{"formula": "rock-salt germanium selenide", "case": "negative charge carriers (e⁻)", "xc": "r2SCAN + SOC", "remark": "The undoped crystal's own electrons and holes change the coefficient by 10 μV/K or more up to 10¹⁹ per cm³ at 300 K, up to 10¹⁹ at 600 K and up to 10²⁰ at 900 K, and the second set's often at heavier doping and lower temperature too. Those values, of which some even have their sign reversed, hang on the gap, and on giving electrons and holes the same relaxation time. r2SCAN usually makes a gap too narrow. HSE06 gives these bands a gap of 0.14 eV", "peak τ-scaled power factor σS²/τ at 300 K [×10¹⁰ W/(m K² s)]": 40, "peak τ-scaled power factor σS²/τ at 600 K [×10¹⁰ W/(m K² s)]": 160, "peak τ-scaled power factor σS²/τ at 900 K [×10¹⁰ W/(m K² s)]": 340}
{"formula": "LiPm2FeO6", "sg": "R-3", "xc": "r2SCAN+U", "total mag. moment w/o 4f contribution [μB per formula unit]": 0.00}
{"formula": "Zr6SrO2F22", "sg": "P63mc", "xc": "r2SCAN shifted to the HSE06 gap", "direct-transition absorption onset at α = 1 × 10⁴ cm⁻¹ [eV]": 6.78, "calculated blueshift of the absorption onset from the bandgap [eV]": 0.00, "direct-transition absorption onset at α = 10 × 10⁴ cm⁻¹ [eV]": 7.22, "direct-transition absorption coefficient α(589 nm) [per μm]": 0.00, "ideal solar conversion efficiency of a 0.5 micron thick PV cell without phonon-assisted absorption [%]": 0.0}
{"formula": "ordered Ta0.25Nb0.75Mo", "sg": "Pmmm", "xc": "HISS", "lowest Γ-point phonon frequency excluding acoustic modes (imaginary reported as negative) [cm^-1]": 87.59}
{"formula": "amorphous Nb2O5", "case": "interstitial Ni, mean over sites", "xc": "HSE06 hybrid DFT", "remark": "this method failed its lab check; a learned potential made the glass; the carrier often lies away from the defect", "E(+/0) - E_VBM [eV]": 4.06, "E_CBM - E(+/0) [eV]": 0.25}
{"formula": "YLaSiO5", "sg": "Pc", "case": "Sb_Si (site 1 of 2), 1 in every 4 substituted", "xc": "optB86b-vdW", "remark": "doubtful: it includes the strain energy of another functional's geometry", "energy of substitution [eV]": 6.55}
{"formula": "CaMnO3(010) on an AlGa3N4(010) [wurtzite (11-20)] substrate", "xc": "r2SCAN+rVV10 with HSE06 band edges", "valence band offset of CaMnO3 with respect to AlGa3N4 [eV]": -0.699, "conduction band offset of CaMnO3 with respect to AlGa3N4 [eV]": -2.52}
{"formula": "Pt2TiSSe5", "sg": "P3m1", "case": "(0001)-plane biaxial strain: +3%", "xc": "rev-vdW-DF2", "calculated Eg [eV]": 0.00}
{"formula": "ZnAu2Y3", "sg": "P4/mmm", "xc": "rev-vdW-DF2", "DOS near EF (about ±0.2 eV) [states/eV per atom]": 0.685}
{"formula": "K2ZnSn2Se6", "sg": "P4/ncc", "case": "on the r2SCAN+rVV10 structure", "experimental value": "K2ZnSn2Se6 (tetragonal): band gap = 1.71 eV", "xc": "G₀W₀@r2SCAN, plus r2SCAN's shift by spin-orbit coupling", "calculated Eg [eV]": 3.02}
{"formula": "hcp Hf", "sg": "P63/mmc", "case": "-1% biaxial strain in the (10-10) plane", "xc": "PET-MAD-S 1.6 (machine-learned potential)", "lowest Γ-point phonon frequency excluding acoustic modes (imaginary reported as negative) [cm^-1]": 77.79}
{"formula": "Bi2DyRb3S6", "sg": "C2/m", "xc": "r2SCAN+rVV10", "S 3p PDOS per atom integrated over occupied states": 4.9, "mean energy of the filled sulfur 3p states measured from the valence band edge [eV]": -1.68}